{"formula": "lead zirconate titanate 50/50 (Pb2ZrTiO6)", "sg": "P4mm, #99", "case": "-3% biaxial strain parallel to (001)", "xc": "HSE06", "calculated minimum direct band gap [eV]": 3.801}
{"formula": "MgPb2S2Se", "sg": "P-3m1, #164", "xc": "revPBE", "calculated minimum direct band gap [eV]": 0.858}
{"formula": "ordered Si0.5Ge0.5", "sg": "P3m1, #156", "xc": "SCAN", "calculated minimum direct band gap [eV]": 0.679}
{"formula": "sodium azide (NaN3)", "sg": "R-3m, #166", "xc": "HSE06@PBE", "calculated minimum direct band gap [eV]": 5.765}